DFT results

- hexagonal Zr2CSb (space group P63/mmc): r2SCAN formation energy -0.90 eV/atom
- trigonal Li5In2Al2 (space group P-3m1): r2SCAN magnetic moment 0.00 μB/atom
- orthorhombic KMgScTe3 (space group Cmcm): r2SCAN density 4.14 g/cm³, energy above competing phases 37 meV/atom, cohesive energy 3.54 eV/atom
- cubic AlP: rSCAN hole mass (harmonic mean over directions) 0.363 m_e
- KLiS (space group F-43m): PBEsol volume 25.5 Å³/atom
- rhombohedral Os3IrAlSi3 (space group R3), nonmagnetic calculation: r2SCAN+rVV10 density 13.47 g/cm³, cohesive energy 6.90 eV/atom
- orthorhombic KTaB2O6 (space group Pmn21): r2SCAN+rVV10 density 4.25 g/cm³, energy above competing phases 31 meV/atom, cohesive energy 6.69 eV/atom
- ZrVCrIn (space group F-43m), double counting: fixed, kelvin: 600: PBEsol+DMFT at 600 K with a fixed double counting, paramagnetic paramagnet's gap by DMFT 0.0 eV, paramagnet's largest lasting local moment along one axis by DMFT 3.2 μB, largest instantaneous local moment along one axis by DMFT 3.56 μB
- triclinic Mn3O2(PO4)2 (space group P-1): r2SCAN+U volume 11.2 Å³/atom
- triclinic Sb(AsF6)F2 (space group P1): r2SCAN+D3 density 4.13 g/cm³, energy above competing phases 40 meV/atom
- tetragonal ScInN2 (space group P4/nmm), m/n superlattice, m = 2, n = 2: PBEsol bulk modulus 194 GPa
- cubic Pd3Rh (space group Pm-3m): PBE volume 15.0 Å³/atom
- chalcopyrite LiGaTe2, under an applied pressure of 2 GPa: PBEsol elastic Debye temperature 172.2 K
- orthorhombic PbHfO4 (space group Pca21), temperature: 300: Boltzmann equation in PET-MAD, on a structure that the potential relaxed and DFT didn't mean lattice thermal conductivity at 300 K by the Boltzmann equation in a learned potential 8.46 W/(m K), lattice thermal conductivity in its best direction at 300 K by the Boltzmann equation in a learned potential 10.00 W/(m K), lattice thermal conductivity in its worst direction at 300 K by the Boltzmann equation in a learned potential 6.44 W/(m K), ratio of the best direction's lattice thermal conductivity to the worst's at 300 K by the Boltzmann equation in a learned potential 1.55, mean lattice thermal conductivity with one isotope of each element at 300 K by the Boltzmann equation in a learned potential 8.48 W/(m K), mean width of the phonons, as a share of their frequency, at 300 K by the Boltzmann equation in a learned potential 1.5 %
- trigonal ZnB2N2 (space group P-3m1): PBEsol formation energy -1.02 eV/atom
- rhombohedral W2Mo2N3 (space group R3m): PBEsol density 13.20 g/cm³, states at Fermi level 0.51 per eV per atom